DFT results

With r2SCAN, we obtain for Cu3Ru4O12 (Im-3) a TDDFT absorption depth at 30.4 nm of 12.1 nm, a TDDFT absorption depth at 58.4 nm of 6.2 nm, a reflectivity at 30.4 nm (TDDFT) of 1.64 % and a reflectivity at 58.4 nm (TDDFT) of 12.3 %.